Q: What does r²SCAN+U+rVV10 give for TiTlRb₂Cl₆ (space group Pmmn)?
A: The volume of the unit cell (20 atoms) is 638.8 Å³ and the volume per atom is 31.94 Å³.